According to PBE+D3(BJ), orthorhombic B₆N₅P [Amm2] has a unit cell volume (Z = 2) of 240.0 Å³.

At the LDA level, triclinic InNa₂SbI₅Br [P1] shows a unit cell volume of 352.4 Å³ and a number of formula units Z of 1.

At the PET-OMAD-S (machine-learned potential) level, orthorhombic MoW [Cmme] shows a unit cell volume of 124.2 Å³ and a number of formula units Z of 4.

According to r²SCAN, La2YCuO5 [C2/m] has a unit cell volume (Z = 4) of 605.2 Å³.